First-principles data

* monoclinic VHfO4 (space group No. 12): r2SCAN+U per-axis rms displacement of Hf atoms from equilibrium at 298 K 0.063 Å, per-axis rms displacement of V atoms from equilibrium at 298 K 0.066 Å, per-axis rms displacement of O atoms from equilibrium at 298 K 0.089 Å
* MgSc2Rh (space group P4mm), at 6 GPa: HISS lowest zone-centre optic mode frequency (negative when imaginary) 149.8 cm-1
* Ga4AlAs5 (space group I-4): HISS isotropic aggregate VP 5.446 km/s, transverse sound velocity vt of the polycrystalline aggregate 3.210 km/s, Debye temperature from elastic constants 375.2 K
* monoclinic CrP5O15 (space group No. 11): r2SCAN+U+rVV10 V/N 13.5 Å³/atom
* tetragonal Sn2GaMgSr (space group No. 119): DFT-r2SCAN principal component of the electric field gradient at the strontium site 2.64 ×10²¹ V/m², Sr-site field-gradient asymmetry parameter 0.00, magnitude of CQ(Sr) 19.5 MHz, highest nuclear quadrupole resonance frequency of strontium 3.24 MHz, principal component of the electric field gradient at the magnesium site -0.53 ×10²¹ V/m², Mg-site field-gradient asymmetry parameter 0.00
* amorphous Zr-Al-Sr-La-O-N (cation ratio Zr:Al:Sr:La = 64:17:14:5, N/(N+O) = 0.38): r2SCAN+rVV10 (remark: a learned potential made the glass; this method failed its lab check; its conductivities tend to be low) harmonic Allen-Feldman heat conductivity at 300 K 0.838 W/mK, thermal diffusivity at 300 K 0.375 mm²/s
* orthorhombic Mg2SrO3 (space group No. 71): MACE-MPA-0 (machine-learned potential) formation energy from the elements -2.79 eV per atom
* triclinic K2Co(H2P2O7)2·2H2O (space group No. 2): r2SCAN+U C24 4.2 GPa, C25 2.9 GPa, C26 -0.4 GPa, C34 6.9 GPa, C35 4.7 GPa, C36 0.6 GPa